Simulation summary

[r2SCAN] Ga2Mg3Zn2 [Immm, orthorhombic]: mean Bader charge (Mg) = 1.54 e, mean Bader charge (Zn) = -0.75 e, mean Bader charge (Ga) = -1.56 e